DFT results

[r2SCAN with HSE06 band edges] LaRhO3 in Pnma, O vacancy, site 8d at 0.2 0.55 0.7 (remark: further charges may be stable): ZPL position for hole capture by a center of charge -1 = 1.44 eV, relaxation energy for hole capture in charge state -1 = 0.22 eV, mean phonon energy E_ph for capture of a hole by the -1 charge state = 35 meV, lower limit on the Huang–Rhys factor for hole capture by a center of charge -1 = 6.2, classical nonradiative hole-trapping barrier (defect charge -1 before capture) = 1.73 eV, emission peak energy for radiative hole capture in charge state -1 = 1.23 eV
[r2SCAN+rVV10] C13H11BrO5 in P-1: ΔH_f = -0.3 eV/atom
[r2SCAN+rVV10 with HSE06 band edges] CsSbH2Cl8 in P-1, Cs vacancy (remark: further charges may be stable): zero-phonon line (ZPL) for electron capture at q = 0 = 1.78 eV, Franck–Condon relaxation energy on electron trapping by the 0 charge state = 1.60 eV
[PBEsol+DMFT] MnTi4Te4 in I4/m, No. 87: theoretical band gap E_g = 0.0 eV
[r²SCAN] NbFeSb in F-43m: static ε_r = 41
[r²SCAN] Al2Nb3N in P4132, No. 213: 1D u_rms(Nb) at 298 K = 0.056 angstrom, 1D u_rms(Al) at 298 K = 0.067 angstrom, 1D u_rms(N) at 298 K = 0.065 angstrom
[r2SCAN+rVV10 with HSE06 band edges] Al2Sr3As4 in C2/c, No. 15, Mg-on-Al substitution (Mg_Al), in the growth that favours it most (remark: further charges may be stable): formation energy for E_F in the middle of the band gap = -0.02 eV
[r²SCAN] Ti2AlO5 in Cmcm, No. 63, (1 0 0) slab, top layer Ti2AlO5, then Ti2AlO5: Ti magnetic moment (topmost sites, within atomic spheres) = 0.33 μB
[r²SCAN] V2NbTlO8 in Pnma, No. 62: mean atomic volume = 16 Å³ per atom
[r²SCAN] Sn2NiCoLa6 in I4/mmm, No. 139: plasma frequency ω_p = 2.25 eV, rms electron group velocity at E_F = 3.51 ×10⁵ m/s, ρλ = 35.6 ×10⁻¹⁶ Ω m², lowest free-carrier plasma energy = 2.00 eV, largest principal plasma frequency = 2.37 eV, ρλ product along the best axis = 32.4 ×10⁻¹⁶ Ω m²
[r2SCAN+U] CaCr2P4O14 in P1, No. 1: hole mass 4° off the c-axis = 2.5 m₀, hole effective mass at 7 degrees from the crystallographic a direction = 27 m₀
[r2SCAN shifted to the HSE06 gap+SOC] PaOSBr in R3m, No. 160: theoretical excess of the optical onset over the energy gap = 0.22 eV, threshold energy for direct absorption of 10 per micrometer = 2.71 eV, α_direct at λ = 589 nm = 0.00 per μm, theoretical maximum power conversion efficiency of a 0.5 μm thick solar cell from direct absorption = 12.1 %